According to r2SCAN, the Mössbauer hyperfine parameters of 155Gd in Gd₈Rh₅C₁₂ (space group C2/m) has an average isomer shift relative to the SmPd₃ source of 0.47 mm/s.